Computed values

formula & space group & system & method & hole mass (harmonic mean over directions) [m_e] & shear modulus (Hill average) [GPa] & Young's modulus (Hill average) [GPa] & elastic constant C11 [GPa] & elastic constant C12 [GPa] \\
\hline
KIrSe2 & R-3m & on the lattice of KIrS2 & r2SCAN & 0.714 & 46.11 & 122.0 & 224.6 & 91.21 \\